Formula  Symmetry  System  Method  Remark  Result
β-potassium carbonate  -  Na incorporated on the K sublattice, 4a (0, 0, 0)  r²SCAN with HSE06 band edges  -  zero-phonon energy for electron capture at a centre of charge +1 4.66 eV; Franck-Condon shift dFC for capture of an electron by a center of charge +1 1.07 eV; mean phonon energy of the q → q − 1 electron-capture transition with q = +1 75 meV; classical activation energy for non-radiative electron capture by a centre of charge +1 3.01 eV; peak emission energy Eem for electron capture at charge +1 (if radiative) 3.59 eV; photoluminescence linewidth at 300 K for recombination of a conduction-band electron with the defect in charge state +1 0.71 eV
Ba2Sr3As4  P2_1/c  C incorporated on the As sublattice, 4e site (0.0, 0.11, 0.61)  r²SCAN+rVV10 with HSE06 band edges  -  0–0 transition energy for hole capture starting from charge state -1 0.97 eV; structural relaxation energy after a defect of charge -1 captures a hole 0.29 eV; average vibrational quantum for hole capture by a center of charge -1 25 meV; lower bound on the Huang–Rhys factor S for hole capture in charge state -1 11.9; classical barrier ΔEb for non-radiative hole capture in the -1 charge state 0.39 eV; free-to-bound emission peak (radiative hole capture, initial q = -1) 0.68 eV
Nb2Pd3Se8  Pbam  Pd on the Nb site  r²SCAN with HSE06 band edges  -  0–0 transition energy for hole capture starting from charge state -1 0.73 eV; structural relaxation energy after a defect of charge -1 captures a hole 0.09 eV; average vibrational quantum for hole capture by a center of charge -1 12 meV; lower bound on the Huang–Rhys factor S for hole capture in charge state -1 7.8; classical barrier ΔEb for non-radiative hole capture in the -1 charge state 1.11 eV; free-to-bound emission peak (radiative hole capture, initial q = -1) 0.64 eV
K3BAs2  C2/c  missing B atom  r²SCAN+rVV10 with HSE06 band edges  -  zero-phonon energy for electron capture at a centre of charge 0 0.43 eV; Franck-Condon shift dFC for capture of an electron by a center of charge 0 0.40 eV; mean phonon energy of the q → q − 1 electron-capture transition with q = 0 22 meV; lower bound on the Huang–Rhys factor S for electron capture in charge state 0 18.0; classical activation energy for non-radiative electron capture by a centre of charge 0 0.00 eV
wurtzite cadmium sulfide  P6_3mc  P incorporated on the S sublattice  r²SCAN+rVV10 with HSE06 band edges  further charges may be stable  zero-phonon energy for electron capture at a centre of charge 0 1.37 eV; Franck-Condon shift dFC for capture of an electron by a center of charge 0 0.23 eV; mean phonon energy of the q → q − 1 electron-capture transition with q = 0 26 meV; lower bound on the Huang–Rhys factor S for electron capture in charge state 0 8.9; classical activation energy for non-radiative electron capture by a centre of charge 0 1.40 eV; peak emission energy Eem for electron capture at charge 0 (if radiative) 1.14 eV
rutile GeO2  P42/mnm  N on O's site  r²SCAN with HSE06 band edges  -  0–0 transition energy for hole capture starting from charge state -1 2.38 eV; structural relaxation energy after a defect of charge -1 captures a hole 1.06 eV; average vibrational quantum for hole capture by a center of charge -1 65 meV; lower bound on the Huang–Rhys factor S for hole capture in charge state -1 16.3; classical barrier ΔEb for non-radiative hole capture in the -1 charge state 0.41 eV; free-to-bound emission peak (radiative hole capture, initial q = -1) 1.32 eV
Bi(BF4)3  P63/m  Pb on Bi's site  r²SCAN with HSE06 band edges  -  zero-phonon energy for electron capture at a centre of charge 0 6.03 eV; Franck-Condon shift dFC for capture of an electron by a center of charge 0 1.54 eV; mean phonon energy of the q → q − 1 electron-capture transition with q = 0 85 meV; lower bound on the Huang–Rhys factor S for electron capture in charge state 0 18.2; classical activation energy for non-radiative electron capture by a centre of charge 0 3.27 eV; peak emission energy Eem for electron capture at charge 0 (if radiative) 4.49 eV
gallium monoxide (GaO)  P4_12_12  N incorporated on the O sublattice  r²SCAN with HSE06 band edges  further charges may be stable  zero-phonon energy for electron capture at a centre of charge 0 3.19 eV; Franck-Condon shift dFC for capture of an electron by a center of charge 0 0.78 eV; mean phonon energy of the q → q − 1 electron-capture transition with q = 0 47 meV; lower bound on the Huang–Rhys factor S for electron capture in charge state 0 16.4; classical activation energy for non-radiative electron capture by a centre of charge 0 1.87 eV; peak emission energy Eem for electron capture at charge 0 (if radiative) 2.41 eV